Simulation summary

With r2SCAN-L, we obtain for Sc₈In in I4/mmm a volume of the unit cell (18 atoms) of 432.4 Å³. With DFT (PBE), we obtain for NaEuTl₂ in P4/mmm a conventional cell volume (4 atoms) of 118.4 Å³ and a volume per atom of 29.59 Å³. Calculations on TaGe in F-43m with DFT (PBEsol) yield a volume of the conventional unit cell (Z = 4) of 192.9 Å³. With SevenNet-0 (machine-learned potential), we obtain for Ba₂ZrSnO₆ in R3̄ a volume of the unit cell (hexagonal axes) of 450.3 Å³, a number of formula units Z of 3 and a volume per atom of 15.01 Å³. Calculations on Zr2Ta8Mn9 in I4/mmm with DFT (r2SCAN) yield a unit-cell volume of 579.9 Å³ and a number of atoms in the cell of 38. With DFT (PBEsol), we obtain for LiAgSc₂Se₄ in I4̄ a cell volume V (Z = 2) of 418.3 Å³ and a volume per atom of 26.14 Å³. Calculations on AgNO₂ in Imm2 with r2SCAN+rVV10 yield a unit cell volume of 102.4 Å³ and a number of atoms in the cell of 8. With DFT (PBE), we obtain for Tm₃Fe₇C₂ in P6₃/mmc a volume of the conventional unit cell (Z = 2) of 312.5 Å³ and a volume per atom of 13.02 Å³. With Stillinger-Weber (force field), we obtain for Zn2Cd2SeS3 in P1 a conventional cell volume (8 atoms) of 184.9 Å³. Calculations on CoSn₂ in I4/mcm with DFT (r2SCAN) yield a unit-cell volume (Z = 4) of 217.8 Å³. With optB88-vdW, we obtain for Rb2TeCl4Br2 in I4/mmm a conventional cell volume of 567.6 Å³ and a number of formula units Z of 2. Calculations on Ti₂AgLi in P4mm with DFT (PBE) yield a cell volume of 69.58 Å³ and a number of atoms in the cell of 4. With PET-OMAD-S (machine-learned potential), we obtain for Nb₂AsP in Pc a cell volume V of 131.2 Å³, a number of atoms in the cell of 8 and a volume per atom of 16.40 Å³. Calculations on Li₃PO₄ in P4̄3m with B1WC yield a unit cell volume of 122.7 Å³ and a number of formula units Z of 1. Calculations on Sc₂MoO₅ in C2/m with DFT (r2SCAN) yield a conventional cell volume (32 atoms) of 367.7 Å³. Calculations on Al₂Te₃ in I4₁md with DFT (PBEsol) yield a unit cell volume (20 atoms) of 692.0 Å³. Calculations on MnFe₄Co₂Pt in I4/mmm with rVV10 yield a unit cell volume of 201.6 Å³, a number of atoms in the cell of 16 and a volume per atom of 12.60 Å³. Calculations on Li3Ca3Zn5Sn in Imm2 with AM05 yield a unit cell volume of 481.3 Å³ and a number of atoms in the cell of 24. With DFT (r2SCAN), we obtain for Ba₂Zn₂Si₃ in Cmcm a unit-cell volume (28 atoms) of 659.7 Å³. Calculations on ZrSeS2 in Pm with HSE06+D3 yield a unit cell volume (Z = 2) of 164.3 Å³ and a volume per atom of 20.54 Å³. Calculations on CsCl-type TiBe with DFT (r2SCAN) yield a cell volume V (2 atoms) of 25.10 Å³. With r2SCAN+rVV10, we obtain for RbK3Pt2C4 in P21/m a volume of the conventional unit cell of 478.2 Å³ and a number of formula units Z of 2. Calculations on Zn₂STe in R3m with DFT (r2SCAN) yield a volume of the unit cell (hexagonal axes) of 574.1 Å³ and a number of formula units Z of 6. Calculations on NiAs-type NiSe with DFT (PBEsol) yield a cell volume V of 58.95 Å³ and a number of atoms in the cell of 4.